Simulation summary

Within r2SCAN with HSE06 band edges, interstitial Mg in MgTa2O6 [Pbcn] (remark: further charges may be stable) is found to have a ZPL position for hole capture by a center of charge +1 of 4.90 eV, a mean phonon energy ħω for hole capture at q = +1 of 79 meV and a PL band maximum ħω_max for radiative capture of a VBM hole in charge state +1 of 4.11 eV.

Within r2SCAN with HSE06 band edges, a vacant Ca site (VCa) in double perovskite Ca2INaO6 is found to have a zero-phonon line for electron capture in charge state -1 of 2.70 eV, a Franck-Condon shift d_FC for capture of an electron by a center of charge -1 of 1.55 eV, an average vibrational quantum for electron capture by a centre of charge -1 of 58 meV, a lower-bound estimate of the Huang–Rhys parameter S for electron trapping in charge state -1 of 26.9, a configuration-coordinate crossing-point barrier for electron capture by the -1 charge state of 0.21 eV and an emission peak energy for radiative electron capture in charge state -1 of 1.14 eV.

Within r2SCAN with HSE06 band edges, a vacant Al site (VAl) in aluminum titanium oxide (Al4TiO8) [C2/m] (site 4i at 0.46 0 0.29) is found to have a zero-phonon line for electron capture in charge state -2 of 2.11 eV, a Franck-Condon shift d_FC for capture of an electron by a center of charge -2 of 1.35 eV, an average vibrational quantum for electron capture by a centre of charge -2 of 77 meV, a lower-bound estimate of the Huang–Rhys parameter S for electron trapping in charge state -2 of 17.5 and a configuration-coordinate crossing-point barrier for electron capture by the -2 charge state of 0.11 eV.

Within r2SCAN with HSE06 band edges, interstitial N (N_i) in N2O3Zr3 [Cm] (remark: further charges may be stable) is found to have a zero-phonon line for electron capture in charge state 0 of 2.05 eV, a Franck-Condon shift d_FC for capture of an electron by a center of charge 0 of 1.01 eV, an average vibrational quantum for electron capture by a centre of charge 0 of 75 meV, a lower-bound estimate of the Huang–Rhys parameter S for electron trapping in charge state 0 of 13.5, a configuration-coordinate crossing-point barrier for electron capture by the 0 charge state of 0.26 eV and an emission peak energy for radiative electron capture in charge state 0 of 1.04 eV.

Interstitial Y in Y2(CN2)3 [C2/m] was studied in r2SCAN with HSE06 band edges, where its zero-phonon line for electron capture in charge state +3 equals 1.90 eV, its Franck-Condon shift d_FC for capture of an electron by a center of charge +3 equals 0.58 eV, its average vibrational quantum for electron capture by a centre of charge +3 equals 74 meV, its emission peak energy for radiative electron capture in charge state +3 equals 1.32 eV and its luminescence band width at 300 K for capture of an electron by the defect with charge +3 equals 0.51 eV.

A Ca antisite on the Ge site (CaGe) in Ca2Ge3O8 [C2/m] (site 4h at 0 0.26 0.5) was studied in r2SCAN with HSE06 band edges (remark: further charges may be stable), where its zero-phonon line for electron capture in charge state -1 equals 3.06 eV, its Franck-Condon shift d_FC for capture of an electron by a center of charge -1 equals 1.35 eV, its average vibrational quantum for electron capture by a centre of charge -1 equals 64 meV, its lower-bound estimate of the Huang–Rhys parameter S for electron trapping in charge state -1 equals 21.2, its configuration-coordinate crossing-point barrier for electron capture by the -1 charge state equals 0.53 eV and its emission peak energy for radiative electron capture in charge state -1 equals 1.70 eV.

Within HSE06, interstitial Co in MgO [Fm-3m] is found to have a zero-phonon line for electron capture in charge state +2 of 3.86 eV, a Franck-Condon shift d_FC for capture of an electron by a center of charge +2 of 1.65 eV, an average vibrational quantum for electron capture by a centre of charge +2 of 73 meV, a configuration-coordinate crossing-point barrier for electron capture by the +2 charge state of 0.74 eV, an emission peak energy for radiative electron capture in charge state +2 of 2.21 eV and a luminescence band width at 300 K for capture of an electron by the defect with charge +2 of 0.87 eV.

P on Se's site in AgIn2PSe2 [I-4m2] was studied in r2SCAN+rVV10 with HSE06 band edges, where its ZPL position for hole capture by a center of charge -1 equals 0.67 eV, its Franck–Condon relaxation energy on hole trapping by the -1 charge state equals 0.16 eV, its mean phonon energy ħω for hole capture at q = -1 equals 16 meV, its Huang–Rhys factor (lower bound) for hole capture in the -1 charge state equals 9.6, its classical barrier for nonradiative hole capture in charge state -1 equals 0.43 eV and its PL band maximum ħω_max for radiative capture of a VBM hole in charge state -1 equals 0.52 eV.

Within r2SCAN with HSE06 band edges, Mg substituting for Sc (MgSc) in potassium scandium fluoride (KSc2F7) [Cmmm] (remark: further charges may be stable) is found to have a zero-phonon line for electron capture in charge state 0 of 5.24 eV, a Franck-Condon shift d_FC for capture of an electron by a center of charge 0 of 2.61 eV, an average vibrational quantum for electron capture by a centre of charge 0 of 62 meV, a lower-bound estimate of the Huang–Rhys parameter S for electron trapping in charge state 0 of 42.2, a configuration-coordinate crossing-point barrier for electron capture by the 0 charge state of 0.66 eV and an emission peak energy for radiative electron capture in charge state 0 of 2.63 eV.

A vacant O site (VO) in yttrium bismuth oxide (YBiO3) [Pnma] (site 8d at 0.18 0.57 0.66) was studied in r2SCAN with HSE06 band edges (remark: further charges may be stable), where its zero-phonon line for electron capture in charge state +1 equals 2.02 eV, its Franck-Condon shift d_FC for capture of an electron by a center of charge +1 equals 0.68 eV, its average vibrational quantum for electron capture by a centre of charge +1 equals 43 meV, its lower-bound estimate of the Huang–Rhys parameter S for electron trapping in charge state +1 equals 15.8, its configuration-coordinate crossing-point barrier for electron capture by the +1 charge state equals 0.65 eV and its emission peak energy for radiative electron capture in charge state +1 equals 1.33 eV.

Within r2SCAN with HSE06 band edges, Ag substituting for Hg (AgHg) in Hg2P2O7·2H2O [P-1] (site 2i at 0.19 0.23 0.02) is found to have a ZPL position for hole capture by a center of charge -1 of 1.93 eV.

Within r2SCAN+rVV10 with HSE06 band edges, O substituting for Sb (OSb) in CdGa4Sb4Se [R3m] (site 3a at 0 0 0.95) is found to have a zero-phonon line for electron capture in charge state 0 of 0.53 eV, a Franck-Condon shift d_FC for capture of an electron by a center of charge 0 of 0.37 eV, an average vibrational quantum for electron capture by a centre of charge 0 of 9 meV, a lower-bound estimate of the Huang–Rhys parameter S for electron trapping in charge state 0 of 41.1 and a configuration-coordinate crossing-point barrier for electron capture by the 0 charge state of 0.02 eV.